DFT results

| crystal | space group | method | remark | result |
|---|---|---|---|---|
| Mn2YbLiP2 | #164 | DFT-PBEsol | not the ground state; doubtful | conventional cell volume (Z = 1) 80.06 Å³ |
| CoSbTe | #198 | DFT-PBEsol | - | conventional cell volume (Z = 4) 235.3 Å³ |
| ZrHf2C2N | #107 | PET-MAD-S 1.6 (machine-learned potential) | - | conventional cell volume (Z = 2) 148.9 Å³; volume per atom 12.41 Å³ |
| Mo2SiGe | #4 | PET-OMat-S (machine-learned potential) | - | conventional cell volume (8 atoms) 120.3 Å³ |
| Zr2SSeTe2 | #156 | DFT (LDA) | - | conventional cell volume 151.1 Å³; number of atoms in the cell 6; volume per atom 25.19 Å³ |
| tetragonal barium peroxide | - | DFT (r2SCAN) | - | conventional cell volume (Z = 2) 99.52 Å³ |
| Al4Cu3Ir | #229 | DFT (r2SCAN) | - | conventional cell volume 209.3 Å³; number of atoms in the cell 16 |
| GaNi2Pt | #119 | PET-OMat-S (machine-learned potential) | - | conventional cell volume 102.6 Å³; number of atoms in the cell 8 |